Computed values

Task: estimate the r2SCAN+rVV10 result for Na₂CrCl₄ (space group C2/m).
Answer: formation energy from the elements -1.84 eV/atom